hybrid DFT (HSE06) run on CsNaV2Si4O12 (space group C2/m), temperature: 300 finished: relative contribution of four-phonon processes to the scattering of heat-carrying modes at 300 K, from the Boltzmann transport equation with HSE06 = 6.4 %, HSE06 BTE mean free path Λ50 at 50% thermal conductivity accumulation at 300 K = 17.5 nm